Simulation summary

Task: estimate the r2SCAN result for Pd3Au4Zn [C2/m].
Answer: ρλ figure of merit along the worst transport axis 18.1 ×10⁻¹⁶ Ω m²

Task: estimate the r2SCAN with HSE06 band edges result for a magnesium-for-aluminum substitution in cubic AlN [#216] (remark: further charges may be stable).
Answer: zero-phonon line for electron capture in charge state 0 3.25 eV, relaxation energy E_rel (electron capture, initial charge 0) 0.66 eV, average phonon energy ⟨ħω⟩ for electron trapping at a defect of charge 0 77 meV, Huang–Rhys factor (lower bound) for electron capture in the 0 charge state 8.5, classical energy barrier to non-radiative electron capture by the defect in charge state 0 2.56 eV and photoluminescence peak energy for radiative recombination of a conduction-band electron with the defect in charge state 0 2.59 eV